DFT results

Calculations on rhombohedral lithium copper germanide Li2CuGe2 (space group R-3m) with DFT-r2SCAN yield a total spin moment of 0.00 μB/formula unit.
With DFT-r2SCAN, we obtain for GdPtHgAg (space group F-43m) (remark: another spin order may be lower) a magnetic moment per formula unit of 7.30 μB.
With DFT-PBEsol, we obtain for Ce2Ru3Pt3B4 (space group P6/mmm) (remark: doubtful; another spin order may be lower) a net magnetisation of 0.67 μB per formula unit.
With DFT-r2SCAN, we obtain for rhombohedral Ti12Pt2C6N5 (space group R-3m) a total magnetic moment per formula unit of 0.00 μB.
With DFT-HSE06, we obtain for tetragonal CoRh6Pd intermetallic (space group P4/mmm) (remark: another spin order may be lower) a total spin moment of 2.97 μB per formula unit.
Calculations on monoclinic Ba4GeBi (space group C2/c) with DFT-r2SCAN yield a net magnetic moment of 0.89 μB per formula unit.
Calculations on orthorhombic manganese bismuth oxide MnBiO4 (space group Cmmm) with DFT-HSE06 (remark: other calculations of this phase find no net moment) yield a magnetic moment of 3.65 μB per formula unit.
With DFT-PBEsol, we obtain for Na2HfVO4 (space group P4/mmm) (remark: another spin order may be lower) a net moment of 1.96 μB/formula unit.
With DFT-r2SCAN, we obtain for cubic LiCaIr intermetallic (space group F-43m) a net magnetic moment of 0.00 μB per formula unit.
Calculations on tetragonal lead tin fluoride PbSnF8 (space group I-4) with r2SCAN+rVV10 yield a total spin moment per formula unit of 0.00 μB.
With WC, we obtain for trigonal Fe2Al3 intermetallic (space group P-3m1) a total magnetic moment per formula unit of 0.00 μB.
With r2SCAN+D3(BJ)-ATM, we obtain for tetragonal TiAu3Zn2 intermetallic (space group P4/mmm) (remark: other calculations of this phase find no net moment) a total magnetic moment per formula unit of 1.00 μB.
With DFT-r2SCAN, we obtain for hexagonal niobium iron boride NbFeB (space group P-62m) a net magnetic moment of 0.4 μB per formula unit.
Calculations on tetragonal BaIrGe2As (space group I4mm) with DFT-r2SCAN yield a magnetic moment per formula unit of 0.00 μB.
Calculations on triclinic RbMn(PO4)2 (space group P-1) with r2SCAN+U yield a net magnetic moment of 2.00 μB/formula unit.
Calculations on trigonal PtTeSe (space group P3m1) with optB86b-vdW yield a magnetic moment of 0.00 μB per formula unit.
Calculations on trigonal RbFe(SO4)2 (space group P-3) with r2SCAN+U yield a net magnetisation of 0.00 μB per formula unit.
With DFT-r2SCAN, we obtain for tetragonal yttrium cobalt copper germanide Y2Co3CuGe4 (space group P-4m2) a magnetic moment of 0.00 μB/formula unit.
With DFT-r2SCAN, we obtain for tetragonal lithium mercury zirconium fluoride Li2HgZrF8 (space group I-4) a total spin moment of 0.00 μB per formula unit.
With DFT-r2SCAN, we obtain for monoclinic NbFe2Pt8 intermetallic (space group C2/m) a net moment per formula unit of 8.10 μB.
With DFT-r2SCAN, we obtain for CoRu (space group P4/nmm) (remark: another spin order may be lower) a net magnetisation of 2.01 μB per formula unit.
Calculations on rhombohedral calcium yttrium chromium oxide CaY2CrO6 (space group R-3) with PBEsol+U (remark: another spin order may be lower) yield a total magnetic moment per formula unit of 2.0 μB.
With DFT-r2SCAN, we obtain for orthorhombic Ti5B2C3 (space group Cmmm) a magnetic moment per formula unit of 0.00 μB.
Calculations on tetragonal V3Ni5Be8 intermetallic (space group I4/mmm) with r2SCAN+rVV10 yield a magnetic moment of 0.00 μB/formula unit.
Calculations on orthorhombic thallium cadmium zirconium fluoride TlCdZrF7 (space group Cmcm) with DFT-r2SCAN yield a net moment per formula unit of 0.00 μB.
With vdW-DF3-opt2, we obtain for TaW2ReS8 (space group Cm) a net moment per formula unit of 0.00 μB.
With rVV10+SOC, we obtain for tetragonal WCo3 intermetallic (space group P4/mmm) (remark: another spin order may be lower) a net moment of 3.45 μB/formula unit.
With DFT-PBE, we obtain for orthorhombic Ta2VCrNi2 intermetallic (space group Amm2) a net magnetisation of 0.00 μB per formula unit.
Calculations on rocksalt TbSb with r2SCAN+rVV10 (remark: 4f moments left out) yield a magnetic moment of 0.00 μB/formula unit.
Calculations on orthorhombic lead zinc indium selenide PbZnIn2Se4 (space group I222) with r2SCAN+rVV10 yield a total spin moment of 0.00 μB/formula unit.
With WC, we obtain for NiPt (space group Amm2) (remark: another spin order may be lower) a total magnetic moment of 1.08 μB/formula unit.
Calculations on Co2Ru (space group Cmcm) with DFT-r2SCAN yield a net magnetisation of 0.00 μB per formula unit.